At the r2SCAN+rVV10 level, TaCO<sub>4</sub> (space group C2/m, monoclinic) shows a volume of the unit cell of 256.8 Å³ and a number of formula units Z of 4.